DFT results

When Lu4O5Se (P-3m1) is calculated with r2SCAN+rVV10, the magnetic moment is 0.00 μB per formula unit. We ran r2SCAN+rVV10 on spinel CuRh₂Se₄ and found that its total spin moment is 0.00 μB per formula unit. When Nb2SbN2 (I4/mmm) is calculated with r2SCAN+rVV10, the magnetic moment is 0.00 μB per formula unit. We ran DFT-r2SCAN on Pb₂ScHf₆N₆ (R3̄m) and found that its magnetic moment is 0.00 μB per formula unit. We ran DFT-r2SCAN on Co₁₆OsPt₁₅ (P4/mmm) (remark: the magnetic order is undecided) and found that its magnetic moment is 39.91 μB/formula unit. We ran DFT-r2SCAN on Sc₇ThN₈ (Fm3̄m) and found that its total spin moment is 0.00 μB/formula unit. When CrSi2O5(OH) (C2) is calculated with r2SCAN+U, the total spin moment per formula unit is 0.00 μB. We ran optB86b-vdW on Bi₄Se₂S (R3̄m) and found that its net magnetisation is 0.00 μB per formula unit.